Computed values

Task: estimate the HSE06+BSE result for CoRb3H6 (space group Fm-3m) (+1.2% isotropic strain within the (111) plane).
Answer: median ħω of optical transitions 7.256 eV